## AgTe2S (space group Cm)
r²SCAN+rVV10 results
elastic tensor component C11: 41.8 GPa
elastic tensor component C12: 25.4 GPa
elastic tensor component C13: 27.5 GPa
elastic tensor component C22: 87.5 GPa
elastic tensor component C23: 37.6 GPa
elastic tensor component C33: 57.5 GPa

## Ti5WC6 (space group C2/m)
r2SCAN results
elastic tensor component C44: 223 GPa
elastic tensor component C55: 221 GPa
elastic tensor component C66: 213 GPa
elastic tensor component C15: -12.9 GPa
elastic tensor component C25: 13.5 GPa
elastic tensor component C35: 0.0 GPa

## CaIr2Ga3 (space group Cmcm)
r2SCAN results
elastic tensor component C11: 122 GPa
elastic tensor component C12: 72.8 GPa
elastic tensor component C13: 57.7 GPa
elastic tensor component C22: 180 GPa
elastic tensor component C23: 84.7 GPa
elastic tensor component C33: 280 GPa

## Y6AsTe2Se3 (space group C2/m)
r²SCAN+rVV10 results
elastic tensor component C44: 60.1 GPa
elastic tensor component C55: 62.6 GPa
elastic tensor component C66: 39.0 GPa
elastic tensor component C15: -24.3 GPa
elastic tensor component C25: 23.3 GPa
elastic tensor component C35: -1.1 GPa

## AgNiCo3O8 (space group C2/m)
r²SCAN+U results
elastic tensor component C46: -2.6 GPa

## Ga4CO4 (space group Cmc2_1)
r2SCAN results
elastic tensor component C11: 270 GPa
elastic tensor component C12: 92.5 GPa
elastic tensor component C13: 98.9 GPa
elastic tensor component C22: 146 GPa
elastic tensor component C23: 83.1 GPa
elastic tensor component C33: 186 GPa

## BaCuCoF6 (space group C2)
r²SCAN+U results
elastic tensor component C46: -10.4 GPa

## YOF (yttrium oxyfluoride) (space group P2_1/c)
r2SCAN results
elastic tensor component C44: 57.9 GPa
elastic tensor component C55: 42.4 GPa
elastic tensor component C66: 60.3 GPa
elastic tensor component C15: 24.0 GPa
elastic tensor component C25: -0.1 GPa
elastic tensor component C35: -6.9 GPa